DFT results

## ScMnGe2 in Pbam, No. 55
r2SCAN results
elastic tensor component C44: 68.8 GPa
elastic tensor component C55: 78.0 GPa
elastic tensor component C66: 68.2 GPa

## graftonite-type Mn3(PO4)2 in P21/c
r²SCAN+U results
elastic tensor component C44: 34.1 GPa
elastic tensor component C55: 40.5 GPa
elastic tensor component C66: 48.5 GPa
elastic tensor component C15: -1.7 GPa
elastic tensor component C25: -2.5 GPa
elastic tensor component C35: -2.3 GPa

## Pd4Cu3Ga in I4/mmm
r2SCAN results
elastic tensor component C11: 284 GPa
elastic tensor component C12: 85.1 GPa
elastic tensor component C13: 156 GPa
elastic tensor component C33: 214 GPa
elastic tensor component C44: 94.3 GPa
elastic tensor component C66: 11.3 GPa

## MgP3O9 in Cc, No. 9
r²SCAN and HSE06 results
elastic tensor component C46: 1.0 GPa

## RbC6HO4Cl2·2H2O in P2_1/c, No. 14
r²SCAN+rVV10 results
elastic tensor component C44: 3.7 GPa
elastic tensor component C55: 22.9 GPa
elastic tensor component C66: 5.0 GPa
elastic tensor component C15: 4.8 GPa
elastic tensor component C25: 0.8 GPa
elastic tensor component C35: 13.6 GPa

## CrV2S6 in P2/c, No. 13
r²SCAN+rVV10 results
elastic tensor component C44: 40.4 GPa
elastic tensor component C55: 31.9 GPa
elastic tensor component C66: 21.1 GPa
elastic tensor component C15: 7.6 GPa
elastic tensor component C25: 2.0 GPa
elastic tensor component C35: 29.8 GPa

## CoMnP4O12 in C2/c, No. 15
r²SCAN+U results
elastic tensor component C46: -6.8 GPa

## Sc5Sb2 in Cmcm
r2SCAN results
elastic tensor component C44: 42.6 GPa
elastic tensor component C55: 63.0 GPa
elastic tensor component C66: 42.6 GPa

## Er3Rh3Ga8 in Immm, No. 71
r2SCAN results
elastic tensor component C44: 51.5 GPa
elastic tensor component C55: 75.3 GPa
elastic tensor component C66: 54.4 GPa

## vacancy-ordered double perovskite cesium hexachlorotungstate(IV)
r²SCAN+U+rVV10 results
elastic tensor component C11: 20.4 GPa
elastic tensor component C12: 13.7 GPa
elastic tensor component C44: 11.0 GPa

## Pd5Cu3 in Cmmm
r2SCAN results
elastic tensor component C11: 199 GPa
elastic tensor component C12: 164 GPa
elastic tensor component C13: 159 GPa
elastic tensor component C22: 219 GPa
elastic tensor component C23: 152 GPa
elastic tensor component C33: 215 GPa

## LaPdAl2 in Cmcm, No. 63
r2SCAN results
elastic tensor component C44: 41.1 GPa
elastic tensor component C55: 16.4 GPa
elastic tensor component C66: 40.3 GPa

## C3H10Br3HgN in P2_1/c, No. 14
r²SCAN+rVV10 results
elastic tensor component C46: 1.0 GPa

## Y2Co2Si2C in C2/m, No. 12
r2SCAN results
elastic tensor component C11: 249 GPa
elastic tensor component C12: 49.6 GPa
elastic tensor component C13: 58.9 GPa
elastic tensor component C22: 249 GPa
elastic tensor component C23: 105 GPa
elastic tensor component C33: 221 GPa

## Sc3AsS in Pnma, No. 62
r2SCAN results
elastic tensor component C44: 71.3 GPa
elastic tensor component C55: 45.9 GPa
elastic tensor component C66: 80.4 GPa

## BaIrPdGe2 in I-4m2, No. 119
r2SCAN results
elastic tensor component C11: 121 GPa
elastic tensor component C12: 37.7 GPa
elastic tensor component C13: 56.9 GPa
elastic tensor component C33: 70.4 GPa
elastic tensor component C44: 36.0 GPa
elastic tensor component C66: 40.4 GPa

## YPt7Sb2 in I4/mmm, No. 139
r2SCAN results
elastic tensor component C11: 228 GPa
elastic tensor component C12: 156 GPa
elastic tensor component C13: 143 GPa
elastic tensor component C33: 237 GPa
elastic tensor component C44: 65.2 GPa
elastic tensor component C66: 102 GPa

## Be3Fe4Si3O12Se in P2
r²SCAN+U results
elastic tensor component C46: -3.7 GPa

## Au(BF4)F in P4/n, No. 85
r2SCAN results
elastic tensor component C16: 8.9 GPa

## NiRh2Ir8 in C2/m, No. 12
r2SCAN results
elastic tensor component C46: 1.2 GPa

## RbMnPO4 in P21
r²SCAN+U results
elastic tensor component C44: 21.4 GPa
elastic tensor component C55: 14.6 GPa
elastic tensor component C66: 15.7 GPa
elastic tensor component C15: 2.7 GPa
elastic tensor component C25: -4.6 GPa
elastic tensor component C35: 2.2 GPa

## Y2Ni4CuGe3 in P-4m2, No. 115
r2SCAN results
elastic tensor component C11: 204 GPa
elastic tensor component C12: 66.8 GPa
elastic tensor component C13: 128 GPa
elastic tensor component C33: 171 GPa
elastic tensor component C44: 56.2 GPa
elastic tensor component C66: 28.8 GPa

## Ca3W3N5 in P-1, No. 2
r2SCAN results
elastic tensor component C45: -1.1 GPa
elastic tensor component C46: -10.0 GPa
elastic tensor component C56: -8.4 GPa

## Sr2AuGa3Sn4 in P-4m2
r2SCAN results
elastic tensor component C11: 66.2 GPa
elastic tensor component C12: 53.5 GPa
elastic tensor component C13: 35.9 GPa
elastic tensor component C33: 85.9 GPa
elastic tensor component C44: 19.3 GPa
elastic tensor component C66: 11.4 GPa